First-principles data

MgSiO₃ (C2/m, No. 12)
functional: DFT (PBE)
unit cell volume (20 atoms): 206.8 Å³
volume per atom: 10.34 Å³

hcp Ti
functional: PET-MAD-S 1.6 (machine-learned potential)
conventional cell volume: 34.89 Å³
number of atoms in the cell: 2

Hf5Ge3 (P63/mcm)
functional: DFT (PBEsol)
unit cell volume: 296.4 Å³
number of atoms in the cell: 16

TiTe₂ (Pbcn, No. 60)
functional: DFT (PBEsol)
cell volume (12 atoms): 311.5 Å³

WHf₃CN₃ (Amm2, No. 38)
functional: hybrid DFT (HSE06)
volume of the unit cell: 181.9 Å³
number of atoms in the cell: 16

AgMo (Cmmm, No. 65)
functional: TPSS
remark: doubtful: it relaxed to a cell whose proportions differ from the given one's by over 8%
cell volume V: 64.19 Å³
number of atoms in the cell: 4
volume per atom: 16.05 Å³

GaCuMgSr (R3m, No. 160)
functional: DFT (PBEsol)
unit-cell volume (hexagonal axes, 12 atoms): 284.8 Å³

HfSe3 (P21/m)
functional: r2SCAN+rVV10
unit cell volume (Z = 2): 188.9 Å³

α-Zr (P6₃/mmc, No. 194)
functional: DFT (PBE)
cell volume (2 atoms): 46.78 Å³

In₂RuFeSc₂ (Amm2, No. 38)
functional: DFT (PBEsol)
cell volume (12 atoms): 206.9 Å³
volume per atom: 17.24 Å³

Al₂MgTe₂S₂ (C2, No. 5)
functional: r2SCAN+rVV10
volume of the conventional unit cell (14 atoms): 376.3 Å³

Co₂Mn₂C (P4/mmm, No. 123)
functional: DFT (PBE)
unit cell volume (Z = 1): 53.45 Å³

LaLuSe3 (Cmcm)
functional: vdW-DF3-opt2
volume of the unit cell: 525.0 Å³
number of formula units Z: 4

SrSi₂ (I4/mmm, No. 139)
functional: DFT (r2SCAN)
volume of the conventional unit cell: 175.1 Å³
number of atoms in the cell: 6
volume per atom: 29.18 Å³

GaScSi (Cmcm, No. 63)
functional: DFT (r2SCAN)
cell volume V (12 atoms): 209.8 Å³

Cd₂Ca₃P₄ (C2/m, No. 12)
functional: DFT (PBEsol)
unit-cell volume: 387.1 Å³
number of formula units Z: 2

CsBrF₂ (Pnnm, No. 58)
functional: DFT (r2SCAN)
unit cell volume (Z = 2): 222.3 Å³
volume per atom: 27.79 Å³

NiCoRu (I4mm, No. 107)
functional: PET-OMat-S (machine-learned potential)
volume of the conventional unit cell: 70.67 Å³
number of atoms in the cell: 6

Pd8AlGe2 (Immm)
functional: DFT (r2SCAN)
unit-cell volume (Z = 2): 329.8 Å³
volume per atom: 14.99 Å³

Zn₄SSe₂Te (R3m, No. 160)
functional: DFT (LDA)
unit-cell volume (hexagonal axes): 440.6 Å³
number of formula units Z: 3

CsCaSbCl6 (P312)
functional: MACE-MPA-0 (machine-learned potential)
unit-cell volume (Z = 1): 355.5 Å³

Co₂AgNaO₄ (P1̄, No. 2)
functional: DFT (r2SCAN)
unit-cell volume (Z = 1): 79.20 Å³
volume per atom: 9.900 Å³

InCd₂AgSe₄ (I4̄2m, No. 121)
functional: DFT (PBEsol)
volume of the unit cell (Z = 2): 443.3 Å³
volume per atom: 27.70 Å³

body-centered cubic Mo
functional: DFT (LDA)
cell volume V: 29.98 Å³
number of atoms in the cell: 2
volume per atom: 14.99 Å³

Zn₄AuPt₃ (P4/mmm, No. 123)
functional: DFT (PBEsol)
volume of the unit cell: 114.5 Å³
number of formula units Z: 1

RhB (P6₃/mmc, No. 194)
functional: DFT (LDA)
cell volume V (Z = 2): 39.26 Å³

CuNiO2 (I41/amd)
functional: r2SCAN+U
unit cell volume (16 atoms): 150.2 Å³

Y7Mn8VTe8O48 (P-1)
functional: r2SCAN+U
unit cell volume (72 atoms): 881.3 Å³

HfBiCuS₄ (Imma, No. 74)
functional: hybrid DFT (HSE06)
conventional cell volume (28 atoms): 629.7 Å³

TaMoInC (P-6m2)
functional: r2SCAN+SOC
unit cell volume: 121.1 Å³
number of atoms in the cell: 8
volume per atom: 15.14 Å³

C40 VSi₂
functional: MACE-MPA-0 (machine-learned potential)
cell volume (Z = 3): 113.6 Å³

InN (P6₃/mmc, No. 194)
functional: hybrid DFT (HSE06)
volume of the conventional unit cell (4 atoms): 51.27 Å³
volume per atom: 12.82 Å³